Simulation summary

At the DFT (PBE) level, TiCrN2 in P-6m2 shows a volume of the unit cell (Z = 1) of 41.66 Å³.

According to DFT (PBE), TbMnIrAs2 in P4/nmm has a volume of the unit cell (Z = 2) of 183.7 Å³.

At the DFT (r2SCAN) level, Ca4Ir2RuPtN4 in Fmmm shows a volume of the unit cell of 795.5 Å³, a number of formula units Z of 4 and a volume per atom of 16.57 Å³.

According to DFT (PBEsol), BiF3 in Cmcm has a volume of the unit cell of 216.3 Å³ and a number of formula units Z of 4.

According to PET-OMat-S (machine-learned potential), MgSc2Rh in P4/mmm has a volume of the unit cell (4 atoms) of 80.90 Å³ and a volume per atom of 20.22 Å³.

According to WC, L12 LaSn3 in Pm-3m has a volume of the unit cell (Z = 1) of 107.9 Å³.

According to MACE-MPA-0 (machine-learned potential), Y2Mo2O7 in Fd-3m has a volume of the unit cell of 1124 Å³ and a number of formula units Z of 8.

At the DFT (r2SCAN) level, Heusler MnCo2Sb shows a volume of the unit cell (Z = 4) of 213.4 Å³.